Computed values

- DyCuGe in P6$_3$mc: DFT (r2SCAN) resistivity × MFP, worst axis 112 ×10⁻¹⁶ Ω m²
- Ag2InSbS4 in Pmn21: r2SCAN+rVV10 modulus of elasticity in shear 14.2 GPa, Young's modulus 38.4 GPa, Poisson ratio 0.36, theoretical density 5.05 g cm⁻³, B 39.2 GPa, A$_U$ 1.9